Computed values

At the GGA-PBE level, ordered Sr0.5Ba0.5ZrO3 (Fm-3m) shows a volume of the conventional unit cell (40 atoms) of 593.7 Å³ and a volume per atom of 14.84 Å³.
At the r²SCAN level, TaOs4Al3 (Im-3m) shows a volume of the conventional unit cell (Z = 2) of 226.7 Å³.
At the GGA-PBEsol level, SnPbSi6 (P-42m) shows a volume of the conventional unit cell of 189.3 Å³, a number of formula units Z of 1 and a volume per atom of 23.66 Å³.
At the HSE level, MgY2 (P4/mmm) shows a volume of the conventional unit cell of 179.8 Å³ and a number of formula units Z of 2.